DFT results

Q: What does GFN1-xTB (tight binding) give for Sn2GeSi (space group P-4m2)?
A: The cell volume is 111.8 Å³ and the number of atoms in the cell is 4.

Q: What does HSE06 give for CdZnSi2P4 (space group I-4)?
A: The cell volume is 322.4 Å³ and the number of atoms in the cell is 16.

Q: What does BLYP give for VCo3 (space group P63/mmc)?
A: The cell volume (Z = 6) is 270.2 Å³.

Task: estimate the r2SCAN result for Pt3TbZn2 (space group P63/mmc, hexagonal).
Answer: cell volume 203.2 Å³, number of formula units Z 2 and volume per atom 16.93 Å³

Task: estimate the r2SCAN result for Pd5Au2In2 (space group Cmcm).
Answer: cell volume 592.6 Å³, number of formula units Z 4 and volume per atom 16.46 Å³

Task: estimate the GFN1-xTB (tight binding) result for Pb2Se3 (space group R-3c).
Answer: cell volume (hexagonal axes) 824.3 Å³ and number of formula units Z 6

Q: What does r2SCAN give for Hg3SSe2 (space group Cmc21, orthorhombic)?
A: The cell volume (24 atoms) is 680.5 Å³.

Q: What does r2SCAN give for In3LaLu2 (space group P4/mmm, tetragonal)?
A: The cell volume (Z = 1) is 160.0 Å³.

Q: What does r²SCAN+rVV10 give for Bi4S5Te (space group P21/c, monoclinic)?
A: The cell volume (40 atoms) is 1115 Å³.

Task: estimate the PET-MAD-S 1.6 (machine-learned potential) result for K3VO4 (space group I-42m).
Answer: cell volume 321.2 Å³ and number of atoms in the cell 16

Q: What does r2SCAN give for Mn2NiPd9 (space group P4/mmm, tetragonal)?
A: The cell volume (Z = 1) is 175.0 Å³ and the volume per atom is 14.58 Å³.

Q: What does LAK give for CrRe2 (space group P-3m1, trigonal)?
A: The cell volume (Z = 1) is 42.63 Å³ and the volume per atom is 14.21 Å³.